Ti5GeSi2 [Cmcm]
functional: r2SCAN meta-GGA
unit-cell volume (Z = 4): 497.9 Å³

spinel ZnRh2O4
functional: r2SCAN meta-GGA
volume of the unit cell: 621.3 Å³
number of formula units Z: 8
volume per atom: 11.10 Å³

CuAlAsO [P4/nmm]
functional: r2SCAN meta-GGA
volume of the conventional unit cell (8 atoms): 108.2 Å³

Sc2FeRh5B2 [P4/mbm]
functional: DFT (PBE)
volume of the unit cell: 266.2 Å³
number of atoms in the cell: 20
volume per atom: 13.31 Å³

gold aluminum sulfide (AuAlS2) [R-3m]
functional: MACE-MPA-0+D3(BJ) (machine-learned potential)
conventional cell volume (hexagonal axes): 228.8 Å³
number of atoms in the cell: 12

thallium gallium aluminum phosphide (TlGaAlP3) [Imm2]
functional: PET-OMAD-S (machine-learned potential)
volume of the unit cell: 268.2 Å³
number of atoms in the cell: 12
volume per atom: 22.35 Å³

ScMg2Zr2 intermetallic [I4/mmm]
functional: r2SCAN meta-GGA
unit cell volume (Z = 2): 228.2 Å³
volume per atom: 22.82 Å³

ordered In2S1.5Te1.5 [Cm]
functional: PBE+D3(BJ)
unit cell volume: 537.0 Å³
number of atoms in the cell: 20

Cs3RbAu2P2 [Pm]
functional: r2SCAN+SOC
unit cell volume (8 atoms): 274.4 Å³

cesium lithium cobalt oxide (Cs2Li2CoO4) [P-1]
functional: r2SCAN+U
volume of the conventional unit cell: 297.9 Å³
number of formula units Z: 2

Tl2CdGeTe4 [I-42m]
functional: DFT (PBEsol)
volume of the unit cell: 484.1 Å³
number of atoms in the cell: 16

zirconium tin sulfide (Zr2SnS6) [P-3m1]
functional: rVV10
cell volume V (Z = 1): 209.2 Å³
volume per atom: 23.24 Å³

magnesium nickel oxide (MgNi3O6) [Cmmm]
functional: r2SCAN meta-GGA
unit cell volume (Z = 2): 181.8 Å³

TiLi intermetallic [P4/nmm]
functional: DFT (PBEsol)
volume of the conventional unit cell: 72.18 Å³
number of formula units Z: 2
volume per atom: 18.05 Å³

RuCuPt3Al2 intermetallic [I4mm]
functional: r2SCAN meta-GGA
volume of the unit cell: 200.7 Å³
number of formula units Z: 2

yttrium lutetium aluminum nitride (YLu2AlN) [P4/mmm]
functional: DFT-LDA
unit-cell volume (Z = 1): 96.70 Å³